DFT results

compound & space group & case & functional & remark & result & expt. \\
\hline
Nb$_{6}$YK$_{2}$Cl$_{18}$ & R$\bar{3}$, #148 & - & r2SCAN shifted to the HSE06 gap & - & refractive index at 589 nm (across c) 1.06; refractive index at 589 nm (along c) 3.98 & - \\
GaZn$_{2}$Mg$_{3}$Y$_{3}$ & P$\bar{6}$2m, #189 & - & DFT (r2SCAN) & - & shear modulus 30.0 GPa; Young's modulus 77.1 GPa; Poisson ratio 0.28; density 4.39 g/cm³; hydrostatic bulk modulus 59.5 GPa; universal anisotropy index 3.4 & - \\
In$_{2}$CuAgS$_{4}$ & I$\bar{4}$2m, #121 & copper antisite on the indium site, in the growth that favours it most & r2SCAN with HSE06 band edges & - & formation energy with Fermi level at valence band top (charge -2) 2.50 eV & - \\
Cr$_{2}$PrSi$_{2}$C & P4/mmm, #123 & - & DFT (r2SCAN) & - & reflectance (450 nm) 47 %; reflectance (550 nm) 48 %; reflectance (633 nm) 45 %; reflectance (650 nm) 46 % & - \\
SnAuMgLi & F$\bar{4}$3m, #216 & - & DFT (r2SCAN) & - & bulk modulus 71 GPa & - \\
CaRa$_{2}$C$_{6}$O$_{6}$N$_{6}$ & R$\bar{3}$, #148 & - & hybrid DFT (HSE06) & - & calculated band gap 6.1 eV & - \\
double perovskite Ba2MgWO6 & Fm-3m & Mg on W's site & r2SCAN with HSE06 band edges & - & unpaired electrons (charge 0) 4; unpaired electrons (charge -1) 3; unpaired electrons (charge -2) 2; unpaired electrons (charge -3) 1; unpaired electrons (charge -4) 0.00 & - \\
C$_{8}$H$_{11}$NO$_{2}$S & P$\bar{1}$, #2 & - & r2SCAN+rVV10 & - & formation energy -0.2 eV/atom & - \\
B-tantalum(V) oxide & - & manganese on the tantalum site & r2SCAN with HSE06 band edges & - & zero phonon line (hole capture at charge -2) 2.90 eV; relaxation energy (hole capture at charge -2) 0.93 eV; mean phonon energy (hole capture at charge -2) 83 meV; lower bound on the Huang Rhys factor (hole capture at charge -2) 11.2; classical barrier to nonradiative capture (hole capture at charge -2) 1.05 eV; emission peak if radiative (hole capture at charge -2) 1.97 eV & - \\
Ga$_{3}$Zn$_{4}$Sr & P4/mmm, #123 & - & DFT (r2SCAN) & metallic, and in good metals electrons carry most of the heat & bulk over shear modulus 2.20; longitudinal sound speed 4.10 km/s; transverse sound speed 2.18 km/s; mean sound speed 2.44 km/s; Debye temperature 272 K; minimum lattice thermal conductivity 0.66 W/(m K) & - \\
SnInAu(110) & F$\bar{4}$3m, #216 & 4.7 Å film & DFT (r2SCAN) & - & mean distance to the nearest neighbour 2.820 Å; distance between the film's outermost nuclei 2.501 Å; shortest distance between two atoms 2.810 Å & - \\
YbLaSe$_{2}$S & Cmc2$_{1}$, #36 & +1.5% uniaxial strain along [010] & hybrid DFT (HSE06) & - & lattice constant a 3.971 Å; lattice constant b 13.08 Å; lattice constant c 9.953 Å; density 6.448 g/cm³; mean distance to the nearest neighbour 2.785 Å; shortest distance from Se to its first shell of neighbours 2.728 Å & - \\
Li2AgBiCl6 & R3 & - & hybrid DFT (HSE06) & - & calculated band gap 4.2 eV & - \\
In$_{2}$MgGeN$_{4}$ & I$\bar{4}$, #82 & on the lattice of MgGa2GeN4 & DFT (r2SCAN) & - & mean distance to the nearest neighbour 1.880 Å; mean distance from the In site to its 4 nearest neighbours 2.059 Å & - \\
ferroelectric orthorhombic hafnium dioxide & - & - & HSE06+BSE & - & binding energy of the lowest direct exciton 0.583 eV; energy of the lowest bright exciton 5.675 eV; refractive index at 589 nm with excitons 2.254 & HfO2 (phase not stated): refractive index 1.95 (infrared) \\
Ge$_{2}$Ta$_{2}$O$_{12}$S & Cc, #9 & - & hybrid DFT (HSE06) & - & calculated band gap 5.9 eV & - \\